Calculated properties

* CaS₂Sr (I4₁/amd): diffusion Monte Carlo on cohesion (with LDA's fixed nodes) DMC atomization energy per atom 4.80 eV atom⁻¹
* tribarium silicate (I4/mcm): diffusion Monte Carlo on cohesion (with LDA's fixed nodes) DMC atomization energy per atom 5.86 eV atom⁻¹